DFT results

With r2SCAN, we obtain for SrO (R3m) a density ρ of 4.29 g cm⁻³, an energy relative to competing phases of 136 meV/atom and a cohesive energy of the solid of 5.16 eV/atom. Experimentally, SrO (Fm-3m) has a cohesive energy of 240.9 kcal/mol. Experimentally, SrO (rock salt, Fm-3m) has a density of 4.99 g/cm³ (300 K, X-ray density).

Calculations on triclinic Rh$_{3}$Sc$_{5}$S$_{12}$ (P-1) with r2SCAN yield a density ρ of 3.85 g cm⁻³, an energy relative to competing phases of 32 meV/atom and a cohesive energy of the solid of 5.17 eV/atom.

Calculations on tetragonal RhLaC$_{2}$ (P4$_{1}$) with PBE yield a density ρ of 7.23 g cm⁻³, an energy relative to competing phases of 18 meV/atom, a cohesive energy of the solid of 6.76 eV/atom and a DOS(E$_{F}$) of 0.11 per eV per atom.

Calculations on tetragonal IrThSi (I4$_{1}$md) with r2SCAN yield a density ρ of 11.93 g cm⁻³, an energy relative to competing phases of 11 meV/atom, a cohesive energy of the solid of 7.00 eV/atom and a DOS(E$_{F}$) of 0.76 per eV per atom.

With PBEsol, we obtain for KAg3Br4 (Pm-3m) a density ρ of 5.636 g cm⁻³, an average nearest-neighbor distance of 2.929 angstrom, a unit-cell parameter a of 5.858 angstrom, an Ag–neighbour distance averaged over the 6 closest atoms of 2.929 angstrom and a K–neighbour distance averaged over the 6 closest atoms of 2.929 angstrom.

Calculations on orthorhombic CrB$_{4}$ (Immm) with r2SCAN yield a density ρ of 4.30 g cm⁻³, an energy relative to competing phases of 9 meV/atom, a cohesive energy of the solid of 5.91 eV/atom and a DOS(E$_{F}$) of 0.08 per eV per atom. As measured, CrB4 (orthorhombic, Pnnm) has a density of 4.25 g/cm³.

With PBEsol, we obtain for ErSc3O6 (Pcca) a density ρ of 5.37 g cm⁻³.

With r2SCAN, we obtain for orthorhombic ZnCo$_{2}$Mn$_{3}$Sb$_{3}$ (Imm2) a density ρ of 7.45 g cm⁻³, an energy relative to competing phases of 69 meV/atom, a cohesive energy of the solid of 3.26 eV/atom and a DOS(E$_{F}$) of 0.30 per eV per atom.

Calculations on triclinic NiRb$_{2}$Cs$_{2}$O$_{5}$ (P-1) with r²SCAN+U yield a density ρ of 4.23 g cm⁻³ and an energy relative to competing phases of 64 meV/atom.

Calculations on cubic GaBiCs$_{2}$I$_{6}$ (Fm-3m) with r2SCAN yield a density ρ of 4.63 g cm⁻³, an energy relative to competing phases of 52 meV/atom and a cohesive energy of the solid of 2.43 eV/atom.

With r²SCAN+rVV10, we obtain for trigonal ZrPtSe$_{2}$S$_{2}$ (P-3m1) a density ρ of 6.27 g cm⁻³, an energy relative to competing phases of 3 meV/atom and a cohesive energy of the solid of 5.06 eV/atom.

With PBE, we obtain for orthorhombic In$_{3}$Pd$_{2}$Ac (Cmcm) a density ρ of 9.17 g cm⁻³, an energy relative to competing phases of 52 meV/atom, a cohesive energy of the solid of 3.56 eV/atom and a DOS(E$_{F}$) of 0.50 per eV per atom.